Computed values

crystal; symmetry; case; functional; remark; result
Mo₂O₈Zr; C2/m, no. 12; 300 K; r2SCAN+rVV10; -; "frequency below which heat is carried (50%) 56 cm-1; frequency below which heat is carried (90%) 280 cm-1"
Sr2Mg5In5; Pmmm; -; DFT (r2SCAN); -; "shear modulus 19.4 GPa; Young's modulus 49.8 GPa; Poisson ratio 0.28; density 4.41 g/cm³; hydrostatic bulk modulus 37.6 GPa; universal anisotropy index 0.13"
CoO₁₄S₂Te₂Y₂; P-1, no. 2; -; r2SCAN+U shifted to the HSE06 gap; -; "refractive index at 589 nm (at 28° from b) 1.75; refractive index at 589 nm (at 41° from a) 1.83; refractive index at 589 nm (at 49° from a) 1.85"
Rb2CuTaSe4; Fddd; Ba on Rb's site; r2SCAN+rVV10 with HSE06 band edges; further charges may be stable; "unpaired electrons (charge +1) 0.00; unpaired electrons (charge 0) 1"
Cl₃Re; R-3m, no. 166; 300 K; r2SCAN+rVV10; -; "lattice thermal conductivity within one 100 nm grain (a) 0.80 W/(m K); lattice thermal conductivity within one 100 nm grain (b) 0.80 W/(m K); lattice thermal conductivity within one 100 nm grain (c) 0.46 W/(m K)"
Al₃Cs₂F₁₂Na; R-3m, no. 166; -; DFT (r2SCAN); without LO-TO splitting; highest zone-center phonon 688 cm-1
AsBi₂Se₂; C2/m, no. 12; P = 6 GPa; r2SCAN+D3(BJ); -; volume 25 Å³/atom
Al₄PdY₂Zn; Amm2, no. 38; -; PET-OMat-S (machine-learned potential); -; lowest optical phonon at the zone centre (negative if imaginary) 88.24 cm⁻¹